First-principles data

PbRaSeO6 (space group P312) / r2SCAN+rVV10 (remark: doubtful) / harmonic average of the effective mass of holes over crystal directions: 6.203 m_e
CoO$_4$SmSr (space group I4mm, No. 107) / HSE06 / Δn at 193 nm (HSE06 bands): 0.469 / real part of the complex refractive index at 193 nm from HSE06 bands: 2.47
BaLuCuS2Se (space group Cmcm), on the lattice of BaLaCuS2Se / r²SCAN / average distance from each atom to its closest neighbor: 2.607 Å / mean Lu-site bond distance (CN = 6): 2.836 Å
In$_3$Ni$_2$Se$_6$V (space group P$\bar{6}$2m, No. 189) / r²SCAN / E$_{form}$: -0.27 eV/atom
Cu4PdEr (space group F-43m) / r²SCAN / ratio of absorption cross-section to particle volume for a small sphere suspended in water at wavelengths of 400 to 700 nm: 19 μm²/μm³ / ratio of absorption cross-section to particle volume for a small sphere suspended in water at wavelengths of 700 to 1350 nm: 6.0 μm²/μm³
Au$_8$MgPd$_6$ (space group R$\bar{3}$, No. 148) / r²SCAN / Pd 4d PDOS at E$_F$ (states/eV/Pd atom): 0.33 / Au 5d PDOS at E$_F$ (states/eV/Au atom): 0.079
Ag$_2$NpRb$_2$Te$_4$ (space group C2/m, No. 12) / r2SCAN+rVV10 / mean energy of the filled neptunium 5f states measured from the valence band edge: -1.22 eV / Te 5s electron count per atom (filled states): 1.7 / mean energy of the filled tellurium 5s states measured from the valence band edge: -10.63 eV / Te 5p electron count per atom (filled states): 4.7 / mean energy of the filled tellurium 5p states measured from the valence band edge: -2.09 eV
CMgRuSc$_2$ (space group P4/mmm, No. 123) / r²SCAN / elastic stiffness constant C$_{11}$: 241 GPa / elastic stiffness constant C$_{12}$: 22.1 GPa / elastic stiffness constant C$_{13}$: 64.6 GPa / elastic stiffness constant C$_{33}$: 393 GPa / elastic stiffness constant C$_{44}$: 69.9 GPa / elastic stiffness constant C$_{66}$: 45.3 GPa
FeNO (space group I4/mmm, No. 139), at 300 kelvin / r²SCAN / third-order anharmonic force in classically sampled thermal configurations as a percent of the harmonic force: 18 / percentage contribution of four-phonon processes to the scattering of heat-carrying phonons: 14 / coherence contribution to lattice thermal conductivity in percent: 8
RbS$_2$Yb (space group R$\bar{3}$m, No. 166), (10$\bar{1}$4) facet, S termination above RbYb / r2SCAN+rVV10 / surface energy σ: 0.50 J m⁻²
LaYAsS (space group R3m) / r2SCAN+rVV10 / V$_{zz}$(As): 1.38 ×10²¹ V/m² / As-site field-gradient asymmetry parameter: 0.00 / magnitude of the As quadrupole coupling constant: 10.4 MHz / highest As NQR frequency: 5.18 MHz / V$_{zz}$(S): -1.16 ×10²¹ V/m² / S-site field-gradient asymmetry parameter: 0.00
CoIr$_5$W$_2$ (space group Amm2, No. 38) / r²SCAN / density of states at the Fermi level with spin-orbit coupling: 0.60 per eV per atom / cohesive energy per atom with spin-orbit coupling (SOC): 6.77 eV/atom
AlInSe$_3$ (space group P6$_1$, No. 169) / r2SCAN+rVV10 / In 5s electron count per atom (filled states): 1.0 / mean energy of the filled indium 5s states measured from the valence band edge: -5.42 eV / In 5p electron count per atom (filled states): 1.5 / Al 3p electron count per atom (filled states): 1.7 / Se 4p electron count per atom (filled states): 4.6 / mean energy of the filled selenium 4p states measured from the valence band edge: -2.04 eV
diantimony trisulfide (space group P2$_1$/c, No. 14), at 300 kelvin / r2SCAN+rVV10 / median phonon mean free path for heat conduction: 20 nm / median phonon group velocity (heat-carrying modes): 1.5 km/s / median lifetime of the phonons responsible for heat conduction: 14 ps
Ba6Pd2Zn (space group P-31m) / r²SCAN / magnetization M: 0.01 μB per atom
CoGa$_2$O$_8$Te (space group Cmmm, No. 65) / r2SCAN+U / Co 3d electron count per atom (filled states): 6.9 / mean energy of the filled cobalt 3d states measured from the valence band edge: -3.69 eV / Ga 4s electron count per atom (filled states): 0.5 / mean energy of the filled gallium 4s states measured from the valence band edge: -6.33 eV / Ga 4p electron count per atom (filled states): 0.7 / mean energy of the filled gallium 4p states measured from the valence band edge: -4.35 eV
ClN$_3$Pa$_2$ (space group C2/m, No. 12), at 300 kelvin / r2SCAN+rVV10 / third-order anharmonic force in classically sampled thermal configurations as a percent of the harmonic force: 11 / percentage contribution of four-phonon processes to the scattering of heat-carrying phonons: 6 / coherence contribution to lattice thermal conductivity in percent: 3
Li2BaCaSb2 (space group P-3m1) / PBEsol / average volume per atom: 26.9 Å³ per atom
TiRe on GaN(0001) / r²SCAN / interface energy E$_{int}$: 1.14 J m⁻²
CoIrLa$_2$N (space group P4/mmm, No. 123) / r²SCAN / density of states at the Fermi energy: 0.36 per eV per atom
AgHfMn (space group I4mm, No. 107) / MACE-MPA-0 (machine-learned potential) (remark: doubtful: it relaxed to a cell whose proportions differ from the given one's by over 8%; without LO-TO splitting) / highest phonon wavenumber at q = 0 (without LO–TO splitting): 152 1/cm
tellurium pentoxide (space group C2/c, No. 15) / HSE06 / E$_{form}$: -0.79 eV/atom
K$_3$PaSe$_4$ (space group Cmmm, No. 65) / r2SCAN+rVV10 / nearest-neighbour Pa–Se distance: 2.69 Å / nearest-neighbour K–Se distance: 3.19 Å
Al$_3$As$_7$Ga$_2$In$_2$ (space group R3m, No. 160) / PBEsol / elastic modulus C$_{33}$: 130.9 GPa / elastic modulus C$_{44}$: 31.41 GPa / isotropic Poisson ratio (VRH): 0.270 / empirically estimated Vickers hardness: 5.382 GPa / speed of sound (longitudinal, polycrystalline): 4.872 km/s / polycrystalline transverse sound velocity: 2.735 km/s
CsCl-type scandium monoantimonide / r²SCAN / interband imaginary permittivity ε″ at 0.5 eV: 70 / interband imaginary permittivity ε″ at 0.75 eV: 24 / interband imaginary permittivity ε″ at 1 eV: 11 / interband imaginary permittivity ε″ at 1.25 eV: 9.3 / interband imaginary permittivity ε″ at 1.5 eV: 15 / interband imaginary permittivity ε″ at 2 eV: 18
Al$_2$IrMn$_2$Ni$_2$Pt (space group P$\bar{4}$m2, No. 115) / r²SCAN / ρ × λ (worst axis): 11.5 ×10⁻¹⁶ Ω m² / transport spin polarisation: 59 %
Ca$_2$Ga$_3$Sr$_2$ (space group C2/m, No. 12) / r²SCAN / plasma frequency: 3.45 eV / rms Fermi velocity ⟨v_F²⟩^(1/2): 4.81 ×10⁵ m/s / bulk resistivity × electron mean free path: 22.6 ×10⁻¹⁶ Ω m² / minimum plasma frequency: 2.09 eV / largest intraband plasma frequency: 4.66 eV / ρ$_{0λ}$ along the best axis: 14.2 ×10⁻¹⁶ Ω m²
alpha-dipotassium tetrabromozincate / r2SCAN+rVV10 / elastic stiffness constant C$_{46}$: -0.7 GPa
Ca$_4$CdPd$_4$Zn (space group C2/m, No. 12) / PBEsol (remark: without LO-TO splitting) / highest phonon wavenumber at q = 0 (without LO–TO splitting): 219 1/cm
Li$_6$S$_7$Sb$_2$ (space group C2/m, No. 12) / r²SCAN / reflectivity for light of wavelength 450 nm: 26 % / reflectivity for light of wavelength 550 nm: 23 % / reflectivity for light of wavelength 633 nm: 22 % / reflectivity for light of wavelength 650 nm: 22 %
reidite (ZrSiO4) (space group I41/a), P on Si's site / r2SCAN with HSE06 band edges (remark: further charges may be stable) / number of unpaired electrons in the +1 charge state: 0.00 / number of unpaired electrons in the 0 charge state: 1
GaMgS$_4$Y (space group Imma, No. 74) / r2SCAN + SOC / SOC-induced split-off energy of the valence band: 0.091 eV / spin-splitting energy ΔE (VB): 0.00 meV / valence-band spin-splitting constant: 0.00 eV Å / conduction-band spin splitting Δ$_c$: 0.00 meV / spin-splitting coefficient α for conduction electrons: 0.00 eV Å